DFT results

We ran r2SCAN meta-GGA on Ni₃Pt₇B (space group Cmcm, no. 63) and found that its ρ is 17.17 g/cc, its energy above the lowest-energy combination of other phases is 64 meV/atom, its cohesive energy of the solid is 5.55 eV per atom and its electronic DOS g(E_F) is 0.54 per eV per atom.
When aeschynite-type YCrWO₆ (300 K) is calculated with r2SCAN+U, the lattice thermal conductivity along the a axis is 7.1 W/m·K, the lattice thermal conductivity along [010] is 8.3 W/m·K and the κ_lat (c axis) is 9.6 W/m·K.
We ran r2SCAN meta-GGA on Y₂Ti₂O₅Se₂ (space group I4/mmm, no. 139) (600 K) and found that its median v_g of heat-carrying phonons along the direction of lowest κ is 2.6 km/s and its median relaxation time of heat-carrying phonons along the lowest-κ direction is 12 ps.
We ran r2SCAN with HSE06 band edges on interstitial Ca in CaGe2O5 (space group P-1) (in the growth that favours it most) and found that its formation energy for E_F in the middle of the band gap is 3.50 eV.
We ran r2SCAN meta-GGA on Zr3RhPtAuZn3 (space group P-6) and found that its Au–Zn nearest-neighbor distance is 2.62 Å, its Pt–Zn nearest-neighbor distance is 2.67 Å, its Rh–Zn nearest-neighbor distance is 2.67 Å and its Zr–Rh nearest-neighbor distance is 2.76 Å.
We ran r2SCAN+rVV10 and HSE06 on cesium hexachlororuthenate(IV) (space group Fm3̄m, no. 225) and found that its frequency of the most intense IR-active phonon is 318 cm⁻¹, its intensity of the strongest infrared line is 757 km/mol, its total IR intensity is 926 km/mol and its frequency of the highest polar LO mode is 342 cm⁻¹.
When CuPt₄ (space group I4/m, no. 87) (-0.8% equibiaxial strain in (001)) is calculated with DFT (PBEsol) (remark: without LO-TO splitting), the highest Γ-point phonon frequency is 191 cm⁻¹.
We ran r2SCAN meta-GGA on Sc₆Mg₅Ag (space group Cmmm, no. 65) and found that its Fermi-level DOS projected onto Sc 3d orbitals (per eV per Sc atom) is 1.40 and its Fermi-level DOS projected onto Ag 4d orbitals (per eV per Ag atom) is 0.11.
When silver zinc tin sulfide (space group I4̄2m, no. 121) is calculated with AMSET without the carriers' screening of phonons (r2SCAN's bands fitted to HSE06's, with spin-orbit coupling), the p-type carrier mobility at 600 K computed with AMSET is 10 cm²/Vs, the peak thermoelectric power factor (PF) for holes calculated with AMSET at 600 K is 9.5 μW/(cm K²), the S (AMSET, p = 10¹⁹ cm⁻³, T = 600 K) is 453 uV/K, the ZT_max (p-type, T = 600 K, κ_ph assumed) is 0.44, the μ_h (AMSET, 600 K, second-best axis) is 9 cm²/Vs and the Fröhlich scattering rate for holes in the pristine material at 600 K is 158.2 per ps.
When the Sb vacancy (V_Sb) in TlSbP₂S₆ (space group P2₁, no. 4) is calculated with r2SCAN+rVV10 with HSE06 band edges, the (-/3-) charge transition level above the VBM is 0.89 eV, the (-/3-) charge transition level below the CBM is 1.75 eV, the (3-/4-) charge transition level above the VBM is 2.52 eV and the (3-/4-) charge transition level below the CBM is 0.11 eV.
We ran r2SCAN meta-GGA on Tb(SeO3)Cl (space group Pnma) and found that its frequency of the most intense IR-active phonon is 652 cm⁻¹, its intensity of the strongest infrared line is 1027 km/mol, its total IR intensity is 3560 km/mol and its frequency of the highest polar LO mode is 908 cm⁻¹.
When Sc₅Mo₂ (space group I4/mmm, no. 139) is calculated with r2SCAN meta-GGA, the logarithmic volume derivative of the magnetic moment is 0.21 and the bulk modulus B is 76.9 GPa.
When Sr₂SiSe₅ (space group Cm, no. 8) (lattice fixed to that of Ba₂SiSe₅) is calculated with HSE06 hybrid DFT, the computed direct gap E_g,dir is 2.235 eV.
We ran r2SCAN with HSE06 band edges on Li at the Ca position (Li_Ca) in CaY₂ZrO₆ (space group R3, no. 146) and found that its unpaired-spin count for q = +1 is 0.00, its unpaired-spin count for q = 0 is 1 and its unpaired-spin count for q = -1 is 0.00.
We ran r2SCAN+rVV10 on Ba₂LaTe₃ (space group P3̄m1, no. 164) and found that its T_lum (film thickness 10 nm) is 90 %, its energy width ΔE of the hyperbolic window is 0.19 eV and its average imaginary part of the interband relative permittivity (800–2500 nm) is 6.3.
We ran r2SCAN meta-GGA on Rh₄Zn₃As (space group P4/mmm, no. 123) and found that its Rh–As nearest-neighbor distance is 2.56 Å and its Rh–Zn nearest-neighbor distance is 2.56 Å.
When K2YBiSe2S2 (space group P2/m) is calculated with DFT (PBEsol), the total (electronic + ionic) dielectric constant is 18.
When europium orthotantalate (space group P2/c, no. 13) is calculated with r2SCAN meta-GGA (remark: without LO-TO splitting), the highest Γ-point phonon frequency is 795 cm⁻¹.
When Nb₃W₂Al (space group P4/mmm, no. 123) is calculated with DFT (PBEsol), the lowest ω_opt(Γ) (< 0 if imaginary) is 98.91 cm⁻¹, the phonon-limited basal-plane resistivity at 300 K is 25.36 μΩ·cm, the phonon resistivity ρ_ph parallel to c at T = 300 K is 27.78 μΩ·cm, the λ_ep is 0.382 and the electron mean free path λ (300 K) is 6.280 nm.
We ran r2SCAN meta-GGA on orthorhombic yttrium pentaphosphate and found that its P–O nearest-neighbor distance is 1.46 Å and its Y–O nearest-neighbor distance is 2.27 Å.
We ran Boltzmann equation in r2SCAN on KNaCaSiS4 (space group P21) (temperature: 300) and found that its average κ_L (r2SCAN, 300 K) is 0.68 W/m·K, its lattice contribution to the thermal conductivity along the least conducting axis at 300 K, calculated by solving the BTE with the r²SCAN functional is 0.49 W/m·K, its ratio of κ_L in the most conductive direction to that in the least conductive at 300 K (Boltzmann transport, r²SCAN) is 1.74, its average phonon linewidth-to-frequency ratio at 300 K from the Boltzmann transport equation with r2SCAN is 5.30 % and its proportion of κ_L due to wave-like phonon tunnelling at 300 K (Boltzmann equation, r2SCAN) is 50.84 %.
When ZrRh₄Zn₂Sn (space group P4/mmm, no. 123) is calculated with r2SCAN meta-GGA, the density of states at the Fermi level with spin-orbit coupling is 0.19 per eV per atom.
When SrBiO₃ (space group R3̄, no. 148) is calculated with HSE06 hybrid DFT, the computed E_g (direct) is 2.09 eV, the computed electronic band gap E_g with SOC included is 1.22 eV and the computed lowest direct bandgap including spin-orbit interaction is 2.02 eV.
We ran WC on NbPd₂Cu (space group P4/mmm, no. 123) (remark: doubtful: a missing or small moment may come from starting with too little spin, or none) and found that its net magnetic moment μ is 0.0 μB per atom.